DFT results

HfAuGa (F-43m) | GGA-PBEsol | electron effective mass m*: 0.36 m_0
CaAgAu2 (Pmmn, orthorhombic) | r²SCAN | principal component of the electric field gradient at the calcium site: 0.23 ×10²¹ V/m² | EFG asymmetry (Ca): 0.40 | abs(C_Q) for Ca: 0.226 MHz | highest NQR transition frequency for Ca: 0.048 MHz | principal component of the electric field gradient at the silver site: 2.39 ×10²¹ V/m² | EFG asymmetry (Ag): 0.36
tungsten aluminium boride (Cmcm, orthorhombic), neutral V_Al | r²SCAN | vacancy-induced change in total magnetic moment: 0.00 μB
YRu2Cu3 (P6/mmm, hexagonal) | r²SCAN | elastic stiffness c33: 299.1 GPa | elastic stiffness c44: 65.22 GPa | Poisson's ratio (Voigt–Reuss–Hill average): 0.332 | v_L (polycrystal): 5.218 km s⁻¹ | polycrystalline shear wave velocity: 2.614 km s⁻¹ | Debye temperature from elastic constants: 352.3 K
MgScMoO4 (Imma, orthorhombic) | r2SCAN+U | rms atomic displacement of magnesium per Cartesian direction at 298 K: 0.072 Å | rms atomic displacement of scandium per Cartesian direction at 298 K: 0.066 Å | rms atomic displacement of molybdenum per Cartesian direction at 298 K: 0.060 Å | rms atomic displacement of oxygen per Cartesian direction at 298 K: 0.072 Å
ZnS(110) [F-43m]/CuGaS2(110) [I-42d] interface | r2SCAN+rVV10 | work of separation (WoS): 1.34 J m⁻² | closest approach of atoms across the junction: 2.27 Å | interfacial dipole step Δ_dip: -0.18 eV
IrIn6 (P4/mmm, tetragonal) | GGA-PBEsol | formation enthalpy: -0.02 eV/atom
C11H8N2OPbS (P-1, triclinic) | r2SCAN+rVV10 | E above hull: 209 meV atom⁻¹ | E_coh: 5.19 eV/atom | density: 2.62 g cm⁻³ | formation enthalpy with spin-orbit coupling: -0.093 eV/atom
CaZn2As2 (P-3m1, trigonal), neutral V_Ca, Ca-rich | r²SCAN | defect formation energy (no ionic relaxation): 3.87 eV | change in total magnetic moment: 0.0 μB
Bi2S6O21 (P-1, triclinic) | r²SCAN | electron effective mass m*: 2.60 m_0
PdPtAgZn (P4mm, tetragonal) | r²SCAN | principal component of the electric field gradient at the palladium site: 3.26 ×10²¹ V/m² | EFG asymmetry (Pd): 0.00 | abs(C_Q) for Pd: 52.0 MHz | highest NQR transition frequency for Pd: 15.6 MHz | principal component of the electric field gradient at the silver site: -1.96 ×10²¹ V/m² | EFG asymmetry (Ag): 0.00
La4AlSbSe2 (P2/m, monoclinic) | HSE | average volume per atom: 31.1 A^3/atom